Computed values

Calculations on Ba2AgLiTe2F2 (P-4m2) with SevenNet-l3i5 (machine-learned potential) yield a cell volume V (Z = 1) of 204.9 Å³.